Compound & Symmetry & Method & Real permittivity ε′ at 633 nm & Imaginary dielectric function ε$_2$(633 nm) \\
\hline
Ga$_{12}$Ni$_6$Sr & R$\bar{3}$m & DFT-r2SCAN & -6.2 & 27 \\
filled skutterudite EuFe$_4$P$_{12}$ & - & DFT-r2SCAN & 20 & 7.8 \\
InPd$_3$Ca$_2$Ge$_4$ & P$\bar{4}$m2 & DFT-r2SCAN & -6.4 & 10 \\
MgIr3B2 & P6/mmm & DFT-r2SCAN & 11 & 12 \\
ScAuAs2 & P4/nmm & DFT-r2SCAN & -2.5 & 22 \\
CuPtLa$_2$As$_2$O$_2$ & P$\bar{4}$m2 & DFT-r2SCAN & 6.1 & 0.81 \\
Ag$_4$BaLi$_8$ & I4/mmm & DFT-r2SCAN & -13 & 5.1 \\
ZrTiAl2 & P4/mmm & DFT-r2SCAN & 0.94 & 17 \\
ordered CoGa$_{0.5}$Al$_{0.5}$ & P4/mmm & DFT-r2SCAN & -0.49 & 22 \\
Bi$_3$Sn$_2$Ba & Pmmn & r2SCAN+rVV10 & -0.65 & 21 \\
CsCl-type AgLi & - & DFT-r2SCAN & -21 & 5.1 \\
Pd$_2$YSb$_2$ & P4/nmm & DFT-r2SCAN & -0.70 & 21 \\
Sn$_2$Rh$_2$Mg$_3$ & R$\bar{3}$m & DFT-r2SCAN & 3.1 & 17 \\
Nb$_{10}$Ti & C2/m & DFT-r2SCAN & -3.4 & 16 \\
MnFeIr6 & P4/mmm & DFT-r2SCAN & -15 & 39 \\
UCo4B & P6/mmm & DFT-r2SCAN & 0.06 & 32 \\
Er4Rh7Sb6 & Im-3m & DFT-r2SCAN & 1.5 & 22 \\
Ga$_4$Cu$_2$Ti$_3$ & C2/m & DFT-r2SCAN & 2.1 & 16 \\
AgPd$_5$Y$_3$ & P6$_3$/mcm & DFT-r2SCAN & -0.77 & 8.8 \\
Ga$_3$Cu$_4$PdCa$_2$ & P$\bar{4}$m2 & DFT-r2SCAN & -13 & 8.8 \\
AgBa$_3$ & Immm & DFT-r2SCAN & -2.6 & 8.9 \\
In$_8$CuCa$_2$ & P4/mmm & DFT-r2SCAN & -25 & 19 \\
ordered YIn$_{0.5}$Ga$_{1.5}$ & Fmmm & DFT-r2SCAN & 5.0 & 18 \\
BaCaPd2 & Amm2 & DFT-r2SCAN & -0.38 & 11 \\
MnYC$_2$ & Amm2 & DFT-r2SCAN & 10 & 14 \\
SnBiSr$_2$O$_6$ & P2$_1$/c & DFT-r2SCAN & 5.2 & 0.28 \\
Ni2IrSb6 & P-31m & DFT-r2SCAN & 20 & 45 \\
In2TaNb2S6 & R32 & r2SCAN+rVV10 & 8.2 & 9.7 \\
InSn4Te5 & R-3m & r2SCAN+rVV10 & -17 & 55 \\
RhNi$_2$Co & I4/mmm & DFT-r2SCAN & -11 & 31 \\
AlLa$_7$ & Fm$\bar{3}$m & DFT-r2SCAN & -19 & 27 \\
AgNiSb$_4$ & P2$_1$/c & DFT-r2SCAN & -10 & 34 \\